First-principles data

Tl2MoF5 [C2/c] / r2SCAN+U / average QTAIM atomic volume of Tl: 28.9 Å^3 / average QTAIM atomic volume of Mo: 12.9 Å^3 / average QTAIM atomic volume of F: 14.8 Å^3
orthorhombic Cu<sub>2</sub>CdSnS<sub>2</sub>Se<sub>2</sub> [#42], substitutional tellurium on the selenium site, 1 in every 8 substituted / DFT-HSE06 / substitutional energy: 0.52 eV
hexagonal dinickel phosphide, isolated Al impurity / DFT-r2SCAN (remark: it replaces P) / solution energy E<sub>sol</sub> at solute saturation: 0.34 eV / ΔV: 2.1 Å³ per solute atom
tetragonal Sr<sub>2</sub>Ca<sub>2</sub>Sb<sub>2</sub>O [#139] / r2SCAN and r2SCAN+rVV10 / high-frequency dielectric constant: 7.40 / vibrational part of the static dielectric constant: 9.74 / refractive index: 2.72 / Δn: 0.124 / electronic zero-frequency reflectivity R(0): 0.214 / optical polarizability: 31.2 Å³ per formula unit
monoclinic C<sub>12</sub>H<sub>16</sub>CaK<sub>2</sub>N<sub>12</sub>O<sub>16</sub> [#12] / r2SCAN+rVV10 shifted to the HSE06 gap / principal refractive index at 589 nm (axis inclined 25° to c): 1.45 / refractive index n<sub>b</sub> at 589 nm: 1.77 / index of refraction at 589 nm along a principal axis tilted 33° from a: 1.80
tetragonal BiInNbO<sub>6</sub> [#102] / DFT-r2SCAN / reflectivity (450 nm): 15 % / reflectivity (550 nm): 22 % / reflectivity (633 nm): 21 % / reflectivity (650 nm): 21 %
tetragonal Y<sub>2</sub>Cr<sub>2</sub>O<sub>7</sub> [#88] / r2SCAN+U / μ_Cr: 1.76 μB
monoclinic Ba<sub>2</sub>YCoO<sub>5</sub> [#4] / r2SCAN+U / calculated energy gap: 2.04 eV
Ba(ClO4)2 [Fddd], electrons / HSE06 + spin-orbit coupling / Seebeck coefficient (1e+18 cm⁻³ doping, 300 K): -427 μV K⁻¹ / Seebeck coefficient (1e+19 cm⁻³ doping, 300 K): -238 μV K⁻¹ / Seebeck coefficient (1e+20 cm⁻³ doping, 300 K): -125 μV K⁻¹ / Seebeck coefficient (1e+21 cm⁻³ doping, 300 K): -114 μV K⁻¹
orthorhombic ScCoSi [#62], double counting: fixed, bands: pbesol, kelvin: 600 / PBEsol+DMFT at 600 K with a fixed double counting / DMFT magnetic-ion character of the band-edge states (lesser of the two edge values, 0 if there is no gap or a broad band defines it): 0.00 %
Na2BaTi2Si4O14 [Ima2] / DFT-r2SCAN / powder SHG coefficient: 3.99 pm/V / max. d<sub>SHG</sub> (all polarizations parallel): 5.83 pm/V / Miller δ: 0.434 pm/V
V2MoB2 [P4/mbm] / DFT-r2SCAN / abs(C<sub>Q</sub>) for Mo: 1.02 MHz / Mo NQR frequency ν<sub>NQR</sub> (highest line): 0.306 MHz / electric field gradient V<sub>zz</sub> at B: 0.32 ×10²¹ V/m² / η of the EFG at B: 0.78 / abs(C<sub>Q</sub>) for B: 0.311 MHz / B NQR frequency ν<sub>NQR</sub> (highest line): 0.171 MHz